Simulation summary

With r2SCAN+D4, we obtain for Hg3S2C2N2 [C2/m, monoclinic] a volume of the conventional unit cell of 393.3 Å³ and a number of atoms in the cell of 18. With GGA-PBEsol, we obtain for Mg2CdP2 [P3m1] a cell volume V of 97.90 Å³ and a number of formula units Z of 1.